formula	method	remark	result
amorphous Si74Al26 oxynitride with 37% N	r²SCAN+rVV10	a learned potential made the glass; this method failed its lab check; its conductivities tend to be low	Allen-Feldman thermal conductivity (600 K) 1.46 W/(m K)
non-crystalline Al18.9Hf11Sc7.9O62.2	r²SCAN+rVV10	a learned potential made the glass; this method failed its lab check; its conductivities tend to be low	Allen-Feldman thermal conductivity (600 K) 1.25 W/(m K)
non-crystalline IZO (Zn:In = 66:34)	r²SCAN+rVV10	a learned potential made the glass; this method failed its lab check; its conductivities tend to be low	Allen-Feldman thermal conductivity (600 K) 0.863 W/(m K)
non-crystalline Hf16Ta14.8O69.1	r²SCAN+rVV10	a learned potential made the glass; this method failed its lab check; its conductivities tend to be low	Allen-Feldman thermal conductivity (100 K) 0.396 W/(m K); Allen-Feldman thermal conductivity (150 K) 0.545 W/(m K); Allen-Feldman thermal conductivity (200 K) 0.657 W/(m K); Allen-Feldman thermal conductivity (250 K) 0.741 W/(m K); Allen-Feldman thermal conductivity (400 K) 0.882 W/(m K); Allen-Feldman thermal conductivity (500 K) 0.927 W/(m K)
non-crystalline Hf19.1Si9.9Sc5.1O65.8	r²SCAN+rVV10	a learned potential made the glass; this method failed its lab check; its conductivities tend to be low	Allen-Feldman thermal conductivity (600 K) 0.829 W/(m K)
non-crystalline Al22.3Sc8.5Si7.7O61.5	r²SCAN+rVV10	a learned potential made the glass; this method failed its lab check; its conductivities tend to be low	Allen-Feldman thermal conductivity (600 K) 1.47 W/(m K)
amorphous Ta65Sc35 oxide	r²SCAN+rVV10	a learned potential made the glass; this method failed its lab check; its conductivities tend to be low	Allen-Feldman thermal conductivity (100 K) 0.394 W/(m K); Allen-Feldman thermal conductivity (150 K) 0.550 W/(m K); Allen-Feldman thermal conductivity (200 K) 0.664 W/(m K); Allen-Feldman thermal conductivity (250 K) 0.747 W/(m K); Allen-Feldman thermal conductivity (400 K) 0.884 W/(m K); Allen-Feldman thermal conductivity (500 K) 0.928 W/(m K)
non-crystalline antimony-sulfur (16 at.% Sb and 84 at.% S)	r²SCAN+rVV10	a learned potential made the glass; this method failed its lab check; its conductivities tend to be low	Allen-Feldman thermal conductivity (600 K) 0.153 W/(m K)